formula & space group & system & theory & remark & result & experiment \\
\hline
Ca$_3$Pd$_2$Ga$_3$Ge & P$\bar{6}$2m & - & r²SCAN & - & σ$_{abs}$/V for a small spherical nanoparticle in water at λ = 400–700 nm 15 μm²/μm³; σ$_{abs}$/V for a small spherical nanoparticle in water at λ = 700–1350 nm 5.1 μm²/μm³ & - \\
breyite (calcium metasilicate) & P$\bar{1}$ & hydrogen interstitial defect, under the most favorable growth conditions for the defect & r²SCAN with HSE06 band edges & - & formation energy (charge +1, Fermi level at VBM) -2.05 eV; formation energy (charge 0, Fermi level at VBM) 3.21 eV; formation energy (charge -1, Fermi level at VBM) 6.57 eV & - \\
a-C$_4$H (density 2.340 g/cm³) & - & - & r²SCAN+rVV10 & a learned potential made the glass & Cahill-Pohl minimum thermal conductivity at 300 K 1.9 W/(m K); Cahill-Pohl lower limit to the thermal conductivity at high T 4.1 W/(m K); P-wave velocity V$_P$ 12.3 km s⁻¹; transverse sound velocity 7.14 km s⁻¹ & - \\
BaCaN & R3m & - & r²SCAN+rVV10 & - & average Ba Bader charge 1.04 e; average Ca Bader charge 0.91 e; average N Bader charge -1.94 e & - \\
NbCrMo$_6$ & P4/mmm & - & r²SCAN & - & N(E) within ~0.2 eV of E$_F$ 0.543 states/eV per atom & - \\
MgPt$_2$AuO$_6$ & Cmmm & - & r²SCAN & - & σ$_{abs}$/V for a small spherical nanoparticle in water at λ = 400–700 nm 4.3 μm²/μm³; σ$_{abs}$/V for a small spherical nanoparticle in water at λ = 700–1350 nm 5.1 μm²/μm³ & - \\
Ra$_3$Sc$_4$O$_9$ & R$\bar{3}$m & - & r²SCAN shifted to the HSE06 gap & - & direct absorption onset at α = 1 μm⁻¹ 5.30 eV; computed absorption threshold measured from the band-gap energy 0.18 eV; direct absorption onset at α = 10 μm⁻¹ 5.70 eV; absorption coefficient at 589 nm from direct transitions 0.00 per μm; photovoltaic efficiency limit of a 0.5 μm film from direct optical transitions 0.0 % & - \\
HfReSi & P$\bar{6}$2m & - & r²SCAN & - & absorptive part ε$_2$ of the interband dielectric function averaged from 800 to 2500 nm 13 & - \\
cubic Laves phase NbCr$_2$ & - & - & HSE & - & ΔE$_f$ 0.7 eV atom⁻¹ & formation enthalpy = -5 kcal/mol (298 K) \\
Th6PSe3S2 & C2/m & - & r²SCAN+rVV10 & - & real part ε$_1$ of the complex permittivity for 633 nm light -8.8; ε″(633 nm) 5.4 & - \\
Ba$_2$CuAsBi & Cmc2$_1$ & - & r²SCAN & - & ΔE$_f$ -0.9 eV atom⁻¹ & - \\
magnesium orthosilicate & Cmc2$_1$ & - & r²SCAN & - & hole effective mass along the a axis 0.78 mₑ; c-axis hole effective mass 8.8 mₑ; hole mass along the b-axis 29 mₑ & - \\
Sr2YOsO6 & P21/c & - & HSE & - & computed energy band gap 2.2 eV & - \\
Ag$_5$Sn & R32 & biaxially strained by +2.4% in the (10$\bar{1}$0) plane & rVV10 & - & N(E) within ~0.2 eV of E$_F$ 0.268 states/eV per atom & - \\
Zn2CdHgSe4 & I-42m & - & r²SCAN & - & ρ$_{calc}$ 6.118 g/cm^3; mean nearest-neighbour distance 2.517 Å; cell parameter a 5.869 Å; cell length c 11.97 Å; average distance between Zn and its 4 nearest neighbours 2.472 Å & - \\
Cs2Zn3S4 & Ibam & Ga substituting for Zn (site 2 of 2), 1 in 12 & DD-r²SCANH & - & computed maximum gap around the Fermi energy 2.146 eV; computed energy gap between occupied and unoccupied states 1.786 eV; net μ$_{spin}$ per cell 1 μ_B; maximum spin magnetic moment on a single atom 0.284 μ_B & - \\
L12 TaIr3 & Pm-3m & - & r²SCAN & - & ΔE$_f$ -0.8 eV atom⁻¹ & - \\
Ti$_6$BP$_2$ & P$\bar{6}$2m & - & PET-OMat-S (machine-learned potential) & - & bulk modulus B$_0$ 152 GPa & - \\
TiW (110) [bcc (110)] grown on Rb$_2$PtS$_2$ (011) & - & - & r²SCAN+rVV10 & this method failed a lab check: work of separation & interfacial work of separation 1.43 J/m² & - \\
Hf$_4$NiAs & I422 & - & r²SCAN & - & hafnium electric field gradient (V$_{zz}$) -10.0 ×10²¹ V/m²; EFG asymmetry (Hf) 0.31; unsigned quadrupole coupling constant (QCC) of Hf 818 MHz; highest Hf NQR frequency 174 MHz; nickel electric field gradient (V$_{zz}$) -1.16 ×10²¹ V/m²; EFG asymmetry (Ni) 0.00 & - \\
Rh$_2$AlSi$_2$ & P$\bar{3}$m1 & - & r²SCAN & metallic, and in good metals electrons carry most of the heat & B/G 2.69; compressional wave velocity 6.35 km s⁻¹; sound velocity v$_T$ (shear mode) 3.17 km s⁻¹; average elastic wave velocity v$_m$ 3.55 km s⁻¹; Θ$_D$ 435 K; minimum lattice contribution to the thermal conductivity 1.2 W/(m K) & - \\
a-AlSiCaO$_x$ (Al:Si:Ca = 57:36:7) & - & - & r²SCAN+rVV10 & a learned potential made the glass; this method failed its lab check; its conductivities tend to be low & κ$_{AF}$ at 600 K 1.27 W/(m K) & - \\
NaAgCuAuS$_2$ & I$\bar{4}$m2 & - & r²SCAN & - & computed energy band gap 1.3 eV & - \\
Sr$_{0.5}$Pb$_{0.5}$Sn$_{0.75}$Ti$_{0.25}$O$_3$/La$_{0.5}$Bi$_{0.5}$In$_{0.5}$Lu$_{0.5}$O$_3$ interface, pseudomorphic on Sr$_{0.5}$Pb$_{0.5}$Sn$_{0.75}$Ti$_{0.25}$O$_3$(001) & - & - & a dielectric-dependent hybrid with spin–orbit coupling & - & VBM of Sr$_{0.5}$Pb$_{0.5}$Sn$_{0.75}$Ti$_{0.25}$O$_3$ relative to La$_{0.5}$Bi$_{0.5}$In$_{0.5}$Lu$_{0.5}$O$_3$ -0.251 eV; computed band gap of Sr$_{0.5}$Pb$_{0.5}$Sn$_{0.75}$Ti$_{0.25}$O$_3$ 3.965 eV; computed band gap of La$_{0.5}$Bi$_{0.5}$In$_{0.5}$Lu$_{0.5}$O$_3$ 4.126 eV & - \\